| crystal | symmetry | theory | speed of sound (longitudinal, polycrystalline) [km/s] | v_t (polycrystal) [km/s] | elastic Debye temperature θ_D [K] |
|---|---|---|---|---|---|
| ordered SrNi2Si0.5Ge1.5 | Amm2, orthorhombic | PBEsol | 4.669 | 2.586 | 333.4 |
| Nb2VNi | Ama2 | PBEsol | 6.154 | 3.213 | 436.5 |